Calculated properties

[PBEsol+DMFT] Nb2Ru (space group I4/mmm): electronic specific heat coefficient = 8.142 mJ/(mol K²)
[PBEsol+DMFT] RuCoFe₄Cr₂ (space group P4̄m2), 1 + 1 superlattice: electronic specific heat coefficient = 47.032 mJ/(mol K²)
[r2SCAN meta-GGA] AuCa₃Si₂ (space group P2₁/c): energy above the convex hull = 80 meV per atom, E_coh per atom = 3.78 eV/atom, DOS(E_F) = 0.34 per eV per atom, γ_bare = 4.86 mJ/(mol K²), mass per unit volume = 4.10 g/cc, formation energy with SOC = -0.621 eV/atom
[r2SCAN meta-GGA] FeTaB (space group P6̄2m): V(300 K) = 11.06 Å³/atom, crystal density (300 K) = 12.39 g/cc, static bulk modulus B_0 = 264 GPa, bulk modulus of elasticity at 0 K = 258 GPa, bulk modulus of elasticity at 300 K = 255 GPa, constant-pressure heat capacity at 300 K = 61.5 J/(mol K)